Calculated properties

In<sub>2</sub>Ga<sub>3</sub>P<sub>3</sub>TeSe<sub>2</sub> in Pmm2 by SCAN -> N(E) within ~0.4 eV of E<sub>F</sub> 0.052 states/eV per atom
Pd<sub>12</sub>Ag<sub>3</sub>Cu in P4/mmm, neutral silver vacancy (V<sub>Ag</sub>) (site 2 of 2), 32 atoms/cell by PBEsol -> N(E) within ~0.4 eV of E<sub>F</sub> 1.011 states/eV per atom
Sr<sub>2</sub>CaAl<sub>9</sub> in R-3m by TM -> N(E) within ~0.4 eV of E<sub>F</sub> 0.409 states/eV per atom
TiRh<sub>2</sub>Ni in P4/mmm, copper-on-nickel substitution (Cu<sub>Ni</sub>), site fraction 1/8 by r2SCAN+rVV10 -> N(E) within ~0.4 eV of E<sub>F</sub> 0.828 states/eV per atom